{"compound": "KScTe2", "space_group": "P63/mmc", "method": "LDA", "remark": "doubtful", "mean electronic relative permittivity": 9.098, "long-wavelength refractive index (mean over directions)": 3.016}
{"compound": "BiO2", "space_group": "C2/c", "system": "+1.5% biaxial strain in the (100) plane", "method": "r²SCAN", "mean electron effective mass [electron masses]": 0.75}
{"compound": "Zr6MoRu5", "space_group": "Cmmm", "system": "99Ru Mössbauer spectrum", "method": "r²SCAN", "mean isomer shift against Ru metal [mm/s]": -0.04}
{"compound": "Ba2TiS4", "space_group": "P2_1/m", "system": "Nb on the Ti site (Nb(Ti))", "method": "r²SCAN+rVV10 with HSE06 band edges", "remark": "further charges may be stable", "zero phonon line (hole capture at charge 0) [eV]": 2.46, "relaxation energy (hole capture at charge 0) [eV]": 0.53, "mean phonon energy (hole capture at charge 0) [meV]": 33, "emission peak if radiative (hole capture at charge 0) [eV]": 1.94}
{"compound": "CuCrSnS4", "space_group": "Imma", "system": "(110) facet, top layer half a plane of Cu, then S, from the bulk band edges", "method": "r²SCAN", "surface ionization energy [eV]": 5.53}
{"compound": "Ag3ReBr6Cl2", "space_group": "C2/m", "method": "r²SCAN+rVV10", "field gradient Vzz (Re) [×10²¹ V/m²]": 2.92, "field gradient's asymmetry (Re)": 0.89, "quadrupole coupling size (Re) [MHz]": 137, "highest NQR line (Re) [MHz]": 36.8, "field gradient Vzz (Cl) [×10²¹ V/m²]": -13.5, "field gradient's asymmetry (Cl)": 0.58}
{"compound": "Sr2Fe2OSe2F2", "space_group": "I4/mmm", "system": "(101) facet, top layer half a plane of Fe, then Se", "method": "r²SCAN", "outer atoms move out from slab middle (Fe) [Å]": -0.63}
{"compound": "AuZnSn2", "space_group": "R3m", "method": "r²SCAN", "interband ε2 (3 eV)": 10, "interband ε2 (5 eV)": 3.3}
{"compound": "NH4NaPO3F·H2O", "space_group": "Pc", "method": "r²SCAN+rVV10", "elastic constant (C46) [GPa]": 0.8}
{"compound": "K3AgCd2F9", "space_group": "P-3m1", "method": "r²SCAN", "magnetisation [T]": 0.047, "spin polarisation at Fermi level [%]": -100}
{"compound": "TaMo2PtSe8", "space_group": "P2/m", "method": "HSE06", "calculated band gap [eV]": 0.00}
{"compound": "Sn0.879Zr0.121Se2", "space_group": "P-3m1", "system": "randomly substituted solid solution", "method": "r²SCAN+rVV10", "mean nearest neighbour distances (Sn–Se) [Å]": 2.71, "mean nearest neighbour distances (Zr–Se) [Å]": 2.72}